Calculated properties

Within r2SCAN, the (100) surface of Ti4Co4Ge7 (I4/mmm) (no spin) is found to have a surface energy per unit area of 1.66 J m-2.

Within r2SCAN, a (1 0 0)-oriented surface of CaF6Mn (C2/m) (thickness t = 3.9 Å) is found to have a surface energy per unit area of 0.40 J m-2.

The (100) surface of Cs2SnBrI3 (Immm) (11.5 Å film) was studied in PBEsol (remark: doubtful: the k-mesh, or the interpolation on it, may be too coarse), where its surface energy per unit area equals 0.06 J m-2.

A (3 2 1)-oriented surface of Hf3Ni3Sb4 (I-43d) (spin-restricted) was studied in r2SCAN (remark: perhaps lowered by a distortion), where its surface energy per unit area equals 1.39 J m-2.

Within r2SCAN, the (103) surface of La2MgO4 (I4/mmm) (ending in half a plane of O over O and La) is found to have a surface energy per unit area of 1.17 J m-2.

A (11-20)-oriented surface of Al2AsBP2 (P3m1) (thickness t = 7.4 Å) was studied in HSE06 (remark: doubtful: it includes the strain energy of another functional's geometry), where its surface energy per unit area equals 0.85 J m-2.

Within r2SCAN, a (01-12)-oriented surface of AlVO4 (aluminum vanadate) (P3121) is found to have a surface energy per unit area of 0.76 J m-2.

Within PBEsol, a (0 1 0)-oriented surface of GaO2Tl (Ima2) (thickness t = 8.0 Å) is found to have a surface energy per unit area of 0.79 J m-2.

A (1 0 1)-oriented surface of FeNb2 (I4/mmm) was studied in PBEsol, where its surface energy per unit area equals 2.69 J m-2.

Within r2SCAN, a (01-12)-oriented surface of Al2S6Zn3 (R3) is found to have a surface energy per unit area of 0.72 J m-2.

Within r2SCAN, a (1 1 0)-oriented surface of Be12W (I4/mmm) is found to have a surface energy per unit area of 2.46 J m-2.

Within r2SCAN, a (1 1 1)-oriented surface of CrN (chromium nitride) (Cmcm) (outermost layer a half layer of Cr, subsurface N) is found to have a surface energy per unit area of 2.86 J m-2.

Within r2SCAN, a (11-20)-oriented surface of B6HfO18Sr7 (R-3) (outermost layer O, subsurface a half layer of Sr and Sr) is found to have a surface energy per unit area of 0.90 J m-2.

Within HISS+SOC, a (1 0 0)-oriented surface of Al2LaSc2 (P4/mbm) (thickness t = 17.0 Å) (remark: doubtful: it includes the strain energy of another functional's geometry) is found to have a surface energy per unit area of 1.41 J m-2.

Within r2SCAN, the (331) surface of Tl2Ge2O7 (Fd-3m) (remark: may be polar) is found to have a surface energy per unit area of 1.19 J m-2.

A (1 1 0)-oriented surface of Mo2O5 (molybdenum pentoxide) (I-4) was studied in r2SCAN, where its surface energy per unit area equals 0.83 J m-2.